We ran r²SCAN on Ir1 La2 Pt1 [Amm2] and found that its lightness in the CIE L*a*b* color space is 79, its CIELAB red-green coordinate a* is 0.00, its b* value is 0.00 and its metric chroma C*ab is 0.00.